Simulation summary

crystal  space group  system  functional  298.15 K entropy [J/(mol K)]  measured
hexagonal Os  P6<sub>3</sub>/mmc, #194  at 3 GPa  DFT-PBEsol  31.38  Os (P63/mmc) at ambient pressure: standard entropy 32.6 J/(mol K) (298.15 K)